W2CuAl5 (#123), (112) facet | r2SCAN | fluorine adsorption energy calculated with the r²SCAN functional: -1.773 eV